Simulation summary

According to r²SCAN, the (11-20) facet of AlTi4SiC2 (space group P-6m2, #187) (4.5 Å film) has a work function φ of 3.52 eV.